Simulation summary

r2SCAN predicts that Hf6Sn2B (space group P-62m) has a reflectivity at 450 nm of 44 %, a reflectivity at 550 nm of 56 %, a reflectivity at 633 nm of 55 % and a reflectivity at 650 nm of 56 %.
r2SCAN predicts that GaAl3Sb2As2 (space group Pmm2) has a hole conductivity effective mass (directional harmonic mean) of 0.197 m₀, a highest Gamma-point phonon wavenumber of the calculated cell of 355.2 cm-1 and an enthalpy of mixing ΔH_mix from the Pmm2 end members GaAl3As4 and GaAl3Sb4 of 38.12 meV/atom.